Computed values

We ran DFT-LDA on Zn3Sb6Se2S in Cm and found that its energy of mixing from ZnSb2Se and ZnSb2S in the R3m structure is -1.215 meV/atom and its highest zone-centre vibration of the computed cell is 317.5 cm⁻¹.